With SevenNet-l3i5 (machine-learned potential), we obtain for HfZr5C4N2 [C2/m] a cell volume V of 307.3 Å³ and a number of formula units Z of 2.
With PBEsol, we obtain for CsSe3YZn [Cmcm] a cell volume V (Z = 4) of 699.4 Å³ and a volume per atom of 29.14 Å³.
With r²SCAN, we obtain for BiF3 [P63/mmc] a cell volume V of 103.1 Å³ and a number of atoms in the cell of 8.
With r²SCAN, we obtain for Mg2O6SiSn [R3] a cell volume V (hexagonal axes, 30 atoms) of 298.0 Å³ and a volume per atom of 9.935 Å³.
With PET-OMat-S (machine-learned potential), we obtain for AuGePr [P63mc] a cell volume V (6 atoms) of 139.8 Å³ and a volume per atom of 23.30 Å³.
With r²SCAN, we obtain for AlTeZr [P4/nmm] a cell volume V of 134.8 Å³, a number of atoms in the cell of 6 and a volume per atom of 22.47 Å³.
Calculations on Ge8SiSn3 [P3m1] with AM05 yield a cell volume V of 308.4 Å³, a number of formula units Z of 1 and a volume per atom of 25.70 Å³.
With r2SCAN+rVV10, we obtain for stibioclaudetite (AsO3Sb) a cell volume V (Z = 4) of 317.4 Å³.
With PBEsol, we obtain for VNbO4 [Cmm2] a cell volume V of 129.2 Å³, a number of atoms in the cell of 12 and a volume per atom of 10.76 Å³.
Calculations on AlAsGaSb [Cm] with SevenNet-0+D3(BJ) (machine-learned potential) yield a cell volume V of 409.2 Å³ and a number of formula units Z of 4.
With PET-MAD-S 1.6 (machine-learned potential), we obtain for AlSb a cell volume V (Z = 4) of 236.5 Å³ and a volume per atom of 29.56 Å³.
With LDA, we obtain for 2H-Se2W a cell volume V of 117.1 Å³ and a number of formula units Z of 2.
Calculations on AgCoCuTi [P4mm] with r²SCAN yield a cell volume V of 55.11 Å³ and a number of formula units Z of 1.
Calculations on Ga2Mg6N [Fm-3m] with PET-OMAD-S (machine-learned potential) yield a cell volume V of 633.6 Å³ and a number of formula units Z of 4.
Calculations on CoRu2V3 [P4/mmm] with r²SCAN yield a cell volume V of 77.76 Å³ and a number of atoms in the cell of 6.
With PBEsol, we obtain for F6IRb [R-3m] (remark: doubtful: two programs disagree under PBEsol) a cell volume V (hexagonal axes) of 437.3 Å³ and a number of atoms in the cell of 24.